Computed values

In₂TeMoO₈(0 1 0) [Cmmm] (3.5 Å slab) was studied in DFT-r2SCAN (remark: doubtful), where its vacuum work function equals 4.7 eV.